| Crystal | Symmetry | Functional | Result |
|---|---|---|---|
| Ga$_{2}$AlBAs$_{4}$ | #6 | GFN1-xTB (tight binding) | unit cell volume (Z = 1) 162.6 Å³ |
| rock salt gallium antimonide | - | GGA-PBE | unit cell volume (8 atoms) 194.3 Å³ |
| YbFeB$_{4}$ | #55 | r²SCAN | unit cell volume (Z = 4) 220.1 Å³ |
| La$_{2}$MnN$_{3}$ | #71 | HSE | unit cell volume 182.2 Å³; number of atoms in the cell 12 |
| CoNi$_{2}$ | #12 | r²SCAN | unit cell volume 128.4 Å³; number of formula units Z 4 |
| Ta$_{4}$Ti$_{2}$SnPb | #5 | GGA-PBEsol | unit cell volume 583.2 Å³; number of atoms in the cell 32 |
| Pb$_{3}$Si$_{13}$ | #160 | GGA-PBEsol | unit cell volume (hexagonal axes, 48 atoms) 1106 Å³ |
| NiPSe | Pmn21 | HSE | unit cell volume 93.80 Å³; number of atoms in the cell 6 |
| niobium oxytribromide (NbOBr$_{3}$) | #12 | rVV10 | unit cell volume 496.9 Å³; number of formula units Z 4 |
| Na$_{6}$Al$_{2}$AsP$_{3}$ | #8 | r²SCAN | unit cell volume 545.9 Å³; number of formula units Z 2; volume per atom 22.74 Å³ |
| ZnGe3C2 | P3m1 | GGA-PBEsol | unit cell volume (6 atoms) 91.34 Å³ |
| IrAgCu2 | P4/mmm | r²SCAN | unit cell volume (4 atoms) 53.91 Å³; volume per atom 13.48 Å³ |
| Pt$_{2}$TiSiS$_{6}$ | #10 | r2SCAN+rVV10 | unit cell volume 888.0 Å³; number of formula units Z 4 |
| γ-InSe | R3m | rev-vdW-DF2 | unit cell volume (hexagonal axes, Z = 6) 358.0 Å³ |
| Ga$_{2}$Al$_{4}$N$_{5}$P | #156 | r²SCAN | unit cell volume (Z = 1) 144.5 Å³ |
| YSc$_{5}$Si$_{4}$ | #38 | GGA-PBE | unit cell volume (Z = 2) 402.2 Å³; volume per atom 20.11 Å³ |